| Compound | Space group | Case | Functional | Remark | Result |
|---|---|---|---|---|---|
| MoS2 | P63/mmc | holes | HSE06 + spin-orbit coupling | - | peak thermoelectric power factor per relaxation time at 900 K 34 ×10¹⁰ W/(m K² s) |
| Rb2O2H2SeCl4 | Cmc21 | holes in the valence band | r2SCAN + spin-orbit coupling | - | peak thermoelectric power factor per relaxation time at 300 K 8.6 ×10¹⁰ W/(m K² s); peak thermoelectric power factor per relaxation time at 600 K 17 ×10¹⁰ W/(m K² s); peak thermoelectric power factor per relaxation time at 900 K 19 ×10¹⁰ W/(m K² s) |
| CsCa(NO2)3 | R3 | electrons | r2SCAN + spin-orbit coupling | The electrons are so heavy that they may hop rather than move in bands, which the calculation assumes | peak thermoelectric power factor per relaxation time at 300 K 11 ×10¹⁰ W/(m K² s); peak thermoelectric power factor per relaxation time at 600 K 11 ×10¹⁰ W/(m K² s); peak thermoelectric power factor per relaxation time at 900 K 8.4 ×10¹⁰ W/(m K² s) |
| K3CaHP2O8 | C2/m | holes in the valence band | HSE06 + spin-orbit coupling | - | peak thermoelectric power factor per relaxation time at 300 K 8.5 ×10¹⁰ W/(m K² s); peak thermoelectric power factor per relaxation time at 600 K 18 ×10¹⁰ W/(m K² s); peak thermoelectric power factor per relaxation time at 900 K 22 ×10¹⁰ W/(m K² s) |